Cu3PtNi2 in P3m1 by r2SCAN -> conventional cell volume (6 atoms) 72.38 Å³